First-principles data

Calculations on Li2HfF6 [P-31m] with r²SCAN yield a band gap energy E_g at T = 300 K (r2SCAN) of 6.56 eV.